Simulation summary

Compound, Symmetry, System, Functional, Vacuum work function [eV]
PtCoGe, -, "(010) film, about 9 Å thick (on the ordered crystal's own axes)", HSE, 4.96
LiMg₃Ga₃, Cmcm, (001) surface, r²SCAN, 3.53
YCu₄P₂, P4₂/mnm, "(001) surface, 3.7 Å film", HSE, 3.30
TaW8Mo3, C2/m, "(001) surface, ending in TaW2 over W2Mo", r²SCAN, 4.80
SmIrSb, Pnma, "(100) surface, Sm-terminated, with Sb beneath", r²SCAN, 2.44
HgIn4Te2Se, P2/m, "(10-1) surface, ending in half a plane of In over In and TeSe", r²SCAN+rVV10, 4.29
ThGe2, Cmmm, (100) surface, GGA-PBEsol, 3.89
Hf₂V₂Si₃, P2₁/c, (113̄) surface, r²SCAN, 4.15
TiMnPt₂, I4/mmm, (100) surface, r²SCAN, 4.43
Sc₆Al₂N, Fm3̄m, "(110) surface, terminated by 4 Sc, with Sc₂Al₂N beneath", r²SCAN, 3.16
NiAl₂, I4/mmm, "(314) surface, no spin", r²SCAN, 4.36
CrRhAs, P6̄2m, "(101̄0) surface, Rh-terminated, with As, Cr, Cr, As, Rh and CrRhAs beneath", r²SCAN, 4.45